- fcc platinum: GFN1-xTB (tight binding) unit-cell volume 69.25 Å³, number of atoms in the cell 4
- Mo3 Ni2 O12 in #60: r²SCAN+U cell volume V 1030 Å³, number of formula units Z 4